Compound	Symmetry	Theory	Remark	Result
Ta6NbW5	Immm	DFT-r2SCAN	-	conventional cell volume (Z = 2) 407.3 Å³
Cd4SeTe3	Pmm2	r2SCAN+D4	-	cell volume V 265.0 Å³; number of formula units Z 1
HfSSe	P-3m1	r2SCAN+rVV10	-	unit cell volume 142.2 Å³; number of atoms in the cell 6
Pd3Fe5Pt2	P2/m	DFT-PBEsol	-	unit cell volume 132.8 Å³; number of atoms in the cell 10
AlIn2ScN4	I-4	DFT-PBEsol	-	conventional cell volume (16 atoms) 220.0 Å³
ZnMgCa5	P4/mmm	DFT-r2SCAN	-	volume of the unit cell 243.5 Å³; number of atoms in the cell 7
Ba3AuO2I3	R32	DFT-PBE	-	cell volume V (hexagonal axes, 27 atoms) 962.8 Å³
R8 elemental silicon	-	SevenNet-l3i5 (machine-learned potential)	doubtful	unit cell volume (hexagonal axes, 24 atoms) 442.6 Å³
AlIrRu4Mo2	R-3m	r2SCAN+SOC	-	unit cell volume (hexagonal axes) 342.1 Å³; number of atoms in the cell 24
Mn2RuGa3	P4/mmm	DFT-PBEsol	doubtful: it relaxed to a cell whose proportions differ from the given one's by over 8%	cell volume 76.95 Å³; number of atoms in the cell 6
half-Heusler ScAuSn	F-43m	DFT-PBEsol	-	cell volume 264.6 Å³; number of atoms in the cell 12; volume per atom 22.05 Å³
WSTe	R3m	DFT (LDA)	-	unit cell volume (hexagonal axes, Z = 3) 183.3 Å³
Pt2Fe	I4/mmm	DFT-PBEsol	-	unit cell volume 83.75 Å³; number of atoms in the cell 6; volume per atom 13.96 Å³
GaAl2P3	Cc	r2SCAN+rVV10	-	conventional cell volume (24 atoms) 488.4 Å³; volume per atom 20.35 Å³
LiSn2As2	R-3m	rev-vdW-DF2	-	conventional cell volume (hexagonal axes, Z = 3) 355.1 Å³; volume per atom 23.67 Å³
IrCo3Nb2	R-3m	PET-OMat-S (machine-learned potential)	-	unit cell volume (hexagonal axes, 18 atoms) 244.5 Å³